Simulation summary

ScOs2 (P63/mmc) by optB86b-vdW -> E_form -0.38 eV per atom
Pb2AuPt (#164) by RPA@r²SCAN -> E_form -0.14 eV per atom
VCrMn2Te6 (#146) by r²SCAN+rVV10 -> E_form -0.47 eV per atom
RhTi2 (#227) by DFT-HSE06 -> E_form 0.02 eV per atom
Mg2SeBr2 (#164) by r²SCAN+rVV10 -> E_form -1.61 eV per atom
GaAuScLi (#216) by DFT-PBEsol -> E_form -0.68 eV per atom
beta-indium monoselenide by DFT-r2SCAN -> E_form -0.68 eV per atom; vs measured: InSe (phase not stated): formation enthalpy = -28 kcal/mol (298 K)
ZnB2GeO6 (R-3) by RPA@r²SCAN -> E_form -2.22 eV per atom